We ran revPBE on NiAs-type ZrTe (space group P63/mmc) and found that its conventional cell volume is 97.11 Å³ and its number of formula units Z is 2.
We ran r²SCAN+rVV10 on AgOCN (space group P21/m) and found that its unit-cell volume is 112.0 Å³ and its number of atoms in the cell is 8.
When NbHf₂TaSi₄ (space group Pmmm) is calculated with r2SCAN, the unit-cell volume is 131.7 Å³ and the number of atoms in the cell is 8.
We ran SevenNet-l3i5 (machine-learned potential) on LaYTaNbO₈ (space group P2) and found that its conventional cell volume (Z = 1) is 160.6 Å³.
When Fr₂NbSeCl₅ (space group I4mm) is calculated with HSE06, the unit cell volume is 632.6 Å³ and the number of formula units Z is 2.
We ran PBEsol on Mg₃Sc₂O₆ (space group R3m) and found that its cell volume V (hexagonal axes) is 398.9 Å³ and its number of atoms in the cell is 33.
We ran MACE-MPA-0 (machine-learned potential) on CsKLi₂Te₂ (space group P4mm) and found that its unit cell volume is 204.8 Å³, its number of formula units Z is 1 and its volume per atom is 34.13 Å³.
When SrRu₂O₆ (space group P-31m) is calculated with r²SCAN+rVV10, the unit-cell volume (9 atoms) is 120.3 Å³.
We ran LDA on In2BP2Sb (space group I4mm) and found that its conventional cell volume (12 atoms) is 273.2 Å³.
We ran PBEsol on CoRu (space group P-3m1) and found that its volume of the unit cell (12 atoms) is 145.0 Å³ and its volume per atom is 12.08 Å³.
We ran MS-PBEl on Nb2MoAu2 (space group I4/mmm) and found that its cell volume (Z = 2) is 169.1 Å³.
We ran PET-OMAD-S (machine-learned potential) on Rb₂Au₂SeS (space group Amm2) and found that its volume of the conventional unit cell is 368.0 Å³ and its number of formula units Z is 2.